DFT results

| compound | space group | functional | WF [eV] |
|---|---|---|---|
| (0001) ScIn2Se4 surface | R-3m, No. 166 | rev-vdW-DF2 | 4.3 |